1. HfNb2Te6 [P-31m]: PET-OMat-S (machine-learned potential) (remark: doubtful: it includes the strain energy of another functional's geometry) energy of mixing from HfTe2 and NbTe2 in the P-3m1 structure 22.4 meV/atom